Computed values

ScZnNaCl6 in #163 by r2SCAN+rVV10 -> effective mass of electrons 5.80 m₀
TiAl2I4Br4 in #12 by r2SCAN+U+rVV10 -> effective mass of electrons 31.00 m₀
CS2 in #64 by r2SCAN+rVV10 -> effective mass of electrons 1.40 m₀
SnGaKSeS3 in #1 by HLE17 -> effective mass of electrons 0.81 m₀
TbNaSi2O6 in #2 by r2SCAN meta-GGA -> effective mass of electrons 0.57 m₀
C4H12I6O4Ta2 in #2 by r2SCAN+D3(BJ) (remark: doubtful) -> effective mass of electrons 6.06 m₀
Zn4MgS4Se in #44 by r2SCAN meta-GGA -> effective mass of electrons 0.20 m₀
TaRb3SeTe3 in #160 by N12 -> effective mass of electrons 1.00 m₀
Ga2Ba2SiO7 in #4 by r2SCAN meta-GGA -> effective mass of electrons 0.42 m₀
K2PdC2O6 in #12 by r2SCAN meta-GGA -> effective mass of electrons 0.93 m₀
Bi4O4TeS in #65 by DFT-LDA (remark: doubtful: the gap is so narrow that the bands may be inverted) -> effective mass of electrons 0.16 m₀
C2H4O2SSe in #7 by rVV10 -> effective mass of electrons 0.99 m₀
Tl2O in #166 by r2SCAN+rVV10 -> effective mass of electrons 0.18 m₀
1T-HfSe2 in P-3m1 by MN12-SX -> effective mass of electrons 0.52 m₀
GeSi2O6 in #15 by r2SCAN meta-GGA -> effective mass of electrons 0.56 m₀
BaMnPF in P4/nmm by r2SCAN meta-GGA -> effective mass of electrons 3.20 m₀
Ni2RbS3 in #166 by r2SCAN meta-GGA -> effective mass of electrons 0.55 m₀
rocksalt CsF in #225, +2.25% isotropic strain within the (001) plane by r2SCAN meta-GGA -> effective mass of electrons 0.43 m₀
MgNa2SiO4 in #7 by r2SCAN meta-GGA -> effective mass of electrons 0.46 m₀
AlLaTeSe in #6, superlattice, 1/1 stacking by M11-L -> effective mass of electrons 0.54 m₀
Sr3In2O6 in I4/mmm, -0.75% biaxial strain in the (001) plane by r2SCAN meta-GGA -> effective mass of electrons 0.33 m₀
CdAg2Br2Cl2 in #31 by r2SCAN+rVV10 -> effective mass of electrons 0.34 m₀
C5H12Se4 in #82 by SCAN (remark: doubtful) -> effective mass of electrons 1.09 m₀
LiH4PCO3 in #14, -2.4% axial strain in the [010] direction by r2SCAN+D3(BJ)-ATM -> effective mass of electrons 0.60 m₀